DFT results

According to r2SCAN with HSE06 band edges, a zinc dopant on a gallium site (Zn_Ga) in monoclinic digallium trisulfide (space group Cc) (4a (0.16, 0.4, 0.49)) (remark: further charges may be stable) has a zero-phonon energy for electron capture at a centre of charge 0 of 2.09 eV, a structural relaxation energy after a defect of charge 0 captures an electron of 0.43 eV, a mean energy of the phonons coupled to electron capture by a center of charge 0 of 30 meV, a S (Huang–Rhys, lower bound) for e⁻ capture at q = 0 of 14.1, a classical NMP barrier (e⁻ capture, initial charge state 0) of 1.60 eV and a luminescence band maximum for radiative capture of an electron by the defect with charge 0 of 1.66 eV.
According to r2SCAN+rVV10 with HSE06 band edges, a tellurium-site vacancy (V_Te) in rock salt lead monotelluride (space group Fm-3m) (remark: further charges may be stable) has a ZPL energy for hole capture by the 0 charge state of 0.62 eV, a relaxation energy E_rel (hole capture, initial charge 0) of 0.24 eV, an avg. phonon energy (h⁺ capture at q = 0) of 7 meV, a lower-bound Huang-Rhys factor for capture of a hole by the defect with charge 0 of 36.6, a classical hole capture barrier from the configuration coordinate diagram (initial charge 0) of 0.15 eV and a luminescence band maximum for radiative capture of a hole by the defect with charge 0 of 0.38 eV.
According to r2SCAN with HSE06 band edges, a tin dopant on a bismuth site (Sn_Bi) in BiZn2VO6 (space group P-1) (remark: further charges may be stable) has a ZPL energy for hole capture by the -1 charge state of 2.27 eV, a relaxation energy E_rel (hole capture, initial charge -1) of 0.76 eV, an avg. phonon energy (h⁺ capture at q = -1) of 51 meV, a lower-bound Huang-Rhys factor for capture of a hole by the defect with charge -1 of 14.9, a classical hole capture barrier from the configuration coordinate diagram (initial charge -1) of 0.74 eV and a luminescence band maximum for radiative capture of a hole by the defect with charge -1 of 1.50 eV.
At the r2SCAN+rVV10 with HSE06 band edges level, a selenium-site vacancy (V_Se) in Ba2BiInSe5 (space group Cmc21) (4a (0, 0.5, 0.91)) (remark: further charges may be stable) shows a ZPL energy for hole capture by the +1 charge state of 1.09 eV and a classical hole capture barrier from the configuration coordinate diagram (initial charge +1) of 0.00 eV.